Calculated properties

| crystal | space group | system | theory | result |
|---|---|---|---|---|
| BaRhGa₂ | No. 63 | - | DFT (r2SCAN) | energy above hull 55 meV/atom; cohesive energy 3.92 eV/atom; states at Fermi level 0.51 per eV per atom; unenhanced Sommerfeld coefficient 4.76 mJ/(mol K²); density 6.82 g/cm³ |
| Ta₄PtP | No. 124 | element: Pt | r2SCAN, harmonic | ratio of the lowest phonon gap's upper edge to its lower (1 if there is no gap) by r2SCAN 1; zero-point energy by r2SCAN 29.7 meV per atom; vibrational entropy at 298 K by r2SCAN 214.8 J/(mol K); mean frequency of Pt's vibrations by r2SCAN 160 cm⁻¹; mean force constant of Pt by r2SCAN 336 N/m; root-mean-square displacement of Pt along one axis at 0 K by r2SCAN 0.0258 Å |
| delafossite CuGaO2 | R-3m | - | DFT (r2SCAN) | isochoric heat capacity (50 K) 14.0 J/(mol K); isochoric heat capacity (100 K) 32.8 J/(mol K); isochoric heat capacity (200 K) 60.8 J/(mol K); isochoric heat capacity (298 K) 76.8 J/(mol K); isochoric heat capacity (600 K) 92.8 J/(mol K); isochoric heat capacity (1000 K) 97.2 J/(mol K) |
| MgAl₂S₄ | No. 63 | - | r2SCAN, quasi-harmonic to first order, at constant pressure, with the electrons' part, if any | heat capacity at constant pressure at 300 K by r2SCAN 148.4 J/(mol K) |